Compound & Space group & System & Functional & Remark & Result \\
\hline
Hf3S3Se2Te & P3m1, no. 156 & - & r²SCAN+rVV10 & without LO-TO splitting & ω_max(Γ) 318 cm-1 \\
spinel GeSi2N4 & - & under 5 GPa & DFT (PBEsol) & - & lowest zone-centre optic mode frequency (negative when imaginary) 262.6 cm-1; orientation-averaged phonon thermal conductivity at 300 K 103.2 W/mK; directionally averaged lattice thermal conductivity at 300 K without isotope scattering 114.3 W/mK \\
barium metasilicate & C2/c, no. 15 & - & DFT (r2SCAN) & - & maximum phonon frequency 1118 cm-1; average phonon wavenumber 418 cm-1; Debye temperature from the first moment of the phonon density of states 802 K; largest phonon band gap 168 cm-1; E_ZPE 77.7 meV atom⁻¹; specific heat at constant volume at 298 K 0.414 kJ/(kg K) \\
MgHg4S5 & P3m1 & - & ωB97X & - & theoretical lowest direct bandgap 5.160 eV \\
SrMgS2O8 & R-3, no. 148 & - & DFT (r2SCAN) & - & atomic volume 11.7 Å^3/atom \\
In2AlAs3 (indium aluminum arsenide) & I-4m2, no. 119 & (001) slab, top layer half a plane of In, then As and In, from the bulk band edges & r²SCAN+rVV10 & - & surface electron affinity (EA) 3.91 eV \\
intermetallic MgLaZn2In & I-4m2, no. 119 & - & DFT (r2SCAN) & - & c-axis resistivity–mean free path product 15.25 10⁻¹⁶ Ω m² \\
ordered Cs0.5K1.5S & Ibam, no. 72 & - & DFT (r2SCAN) & - & energy relative to the ordered P-4m2 structure -12.51 meV atom⁻¹ \\
MnNb3S6 (manganese niobium sulfide) & P6322, no. 182 & - & DFT (r2SCAN) & - & atomic volume 18.4 Å^3/atom \\
niobium & Fd-3m, no. 227 & - & EAM (force field) & - & energy relative to bcc 313.9 meV atom⁻¹ \\
Co3Mn3Nb2O16 & P1 & - & r²SCAN+U & - & elastic tensor component C24 1.5 GPa; elastic tensor component C25 3.8 GPa; elastic tensor component C26 -5.6 GPa; elastic tensor component C34 0.5 GPa; elastic tensor component C35 1.3 GPa; elastic tensor component C36 1.6 GPa \\
zinc-blende gallium nitride & - & phosphorus on the nitrogen site, growth conditions giving the lowest defect formation energy & r²SCAN with HSE06 band edges & - & formation energy in the +1 charge state with the Fermi level at the valence band maximum 1.82 eV; formation energy in the 0 charge state with the Fermi level at the valence band maximum 2.49 eV \\
intermetallic Nb2CoPd9 & I4/mmm, no. 139 & - & DFT (r2SCAN) & - & calculated density 11.12 g cm⁻³; energy relative to the most stable decomposition products 42 meV atom⁻¹; crystal binding energy relative to isolated atoms 4.84 eV per atom; DOS at the Fermi level 0.43 per eV per atom \\
C15H17NO3 & P21, no. 4 & - & r²SCAN+rVV10 & - & E_form -0.13 eV per atom \\
TaSi5C6 & P3m1, no. 156 & - & DFT (LDA) & - & E_form -0.11 eV per atom \\
RhVOF4 & Cc & - & r²SCAN+U & - & theoretical minimum direct band gap 1.18 eV \\
ilmenite-type magnesium metastannate & - & hole transport & HSE06 + SOC & - & Seebeck coefficient at 900 K and a carrier concentration of 1e+18 cm⁻³ 884 μV/K; Seebeck coefficient at 900 K and a carrier concentration of 1e+19 cm⁻³ 685 μV/K; Seebeck coefficient at 900 K and a carrier concentration of 1e+20 cm⁻³ 487 μV/K; Seebeck coefficient at 900 K and a carrier concentration of 1e+21 cm⁻³ 290 μV/K \\
intermetallic HfIrCuIn & F-43m, no. 216 & - & DFT (r2SCAN) & - & shortest Cu–In bond length 2.79 Å; shortest Hf–Ir bond length 2.79 Å; shortest Ir–In bond length 2.79 Å \\
intermetallic Mg2Pd4AuBi & R-3m, no. 166 & - & DFT (r2SCAN) & - & density of states at the Fermi level 0.35 per eV per atom \\
BaPdAs & P-6m2 & - & DFT (r2SCAN) & - & E_form -1.08 eV per atom \\
Y3Cu4Ge4 (yttrium copper germanide) & Immm, no. 71 & - & DFT (r2SCAN) & - & density of states at the Fermi level 0.39 per eV per atom \\
Ga8P5As3 & P1 & S substituting for As (site 3 of 3), 1 in 6 & DFT (r2SCAN) & doubtful & ΔE_sub 0.60 eV \\
cubic zinc sulfide & - & temperature: 300 K & DFT (r2SCAN) & - & third-order force as a percentage of the second-order force for classical thermal displacements 21; four-phonon share of heat-carrying phonon scattering in per cent 18; off-diagonal contribution to lattice thermal conductivity in percent 1 \\
intermetallic V4RhPt & F-43m, no. 216 & +2.4% (001) biaxial strain & MS-B86bl & - & electronic density of states near the Fermi level (within about 0.2 eV) 0.831 states/eV per atom \\
RbAg(NO3)2 & P21/c, no. 14 & - & DFT (r2SCAN) & - & E_hull 0.0 meV atom⁻¹; crystal binding energy relative to isolated atoms 3.71 eV per atom; calculated density 3.62 g cm⁻³ \\
F-43m GaP(100) on I-42m Ag2ZnSnS4(001) & - & - & r²SCAN+rVV10 with HSE06 band edges & - & Ev(film) - Ev(substrate) 1.15 eV; Ec(film) - Ec(substrate) 2.04 eV \\
Ag2ZnSnTe4 (silver zinc tin telluride) & I-4, no. 82 & - & DFT (r2SCAN) & - & slope of the CB edge energy vs. temperature at T = 300 K in a fixed cell -0.15 meV/K; CBM ZPR (fixed lattice) -12 meV; CBM renormalization at 300 K without thermal expansion -50 meV \\
Na3GdMn3O3(AsO4)3 & P63/m, no. 176 & - & hybrid DFT (HSE06) & - & maximum absolute site-projected moment within Gd spheres 6.94 μ_B; maximum absolute site-projected moment within Mn spheres 3.33 μ_B \\
Rb2Tb2PuS6 (rubidium terbium plutonium sulfide) & C2/m, no. 12 & - & r²SCAN+rVV10 & - & spacing between the uppermost valence band and the next one of like spin 0.25 eV \\
Rb2CePa2Te6 (rubidium cerium protactinium telluride) & C2/m, no. 12 & - & r²SCAN+rVV10 & - & Ce spin moment magnitude (with SOC) 1.09 μ_B; Pa spin moment magnitude (with SOC) 1.20 μ_B; net spin magnetic moment including spin–orbit interaction 3.82 μB per formula unit \\
yttrium niobate & P2/c, no. 13 & - & HSE06+BSE & - & EB of the lowest-lying direct exciton 1.084 eV; refractive index n at 589 nm with electron-hole interaction 2.242 \\
intermetallic NbFeRu2 & Fm-3m, no. 225 & - & DFT (r2SCAN) & - & magnetization M 1.19 μB per atom \\